DFT results

Q: What does LDA give for Tl2NaRhF6 (space group Fm-3m)?
A: The cell volume V (Z = 4) is 569.9 Å³.

Q: What does r2SCAN give for orthorhombic Pd4Fr8Sb3As (space group Imm2, #44)?
A: The cell volume V is 1365 Å³ and the number of atoms in the cell is 32.

Task: estimate the LDA result for rhombohedral IrNaSe2 (space group R3m, #160).
Answer: cell volume V (hexagonal axes, Z = 3) 241.8 Å³

Task: estimate the LDA result for orthorhombic SnZnInLa (space group Pmmm, #47).
Answer: cell volume V 95.11 Å³ and number of atoms in the cell 4

Q: What does r2SCAN+rVV10 give for rhombohedral AgSbTe3 (space group R3m, #160)?
A: The cell volume V (hexagonal axes) is 1342 Å³, the number of formula units Z is 9 and the volume per atom is 29.82 Å³.

Q: What does HSE06 give for monoclinic RuCaO4F (space group C2/m, #12)?
A: The cell volume V (Z = 4) is 485.4 Å³.

Q: What does RPBE give for trigonal TiInAs2 (space group P3m1, #156)?
A: The cell volume V is 111.8 Å³ and the number of atoms in the cell is 4.

Task: estimate the r2SCAN result for HfZnAl (space group Cmmm).
Answer: cell volume V 205.6 Å³, number of atoms in the cell 12 and volume per atom 17.13 Å³

Q: What does LDA give for orthorhombic GaPd2Pt (space group Fmmm, #69)?
A: The cell volume V is 453.7 Å³ and the number of formula units Z is 8.

Q: What does SevenNet-0 (machine-learned potential) give for hcp Tb (space group P63/mmc)?
A: The cell volume V (2 atoms) is 64.21 Å³.

Task: estimate the PBE result for CdP4 (space group P21/c).
Answer: cell volume V 211.0 Å³, number of atoms in the cell 10 and volume per atom 21.10 Å³

Q: What does r2SCAN give for hexagonal AlLuSc2O6 (space group P-6m2, #187)?
A: The cell volume V is 119.4 Å³ and the number of formula units Z is 1.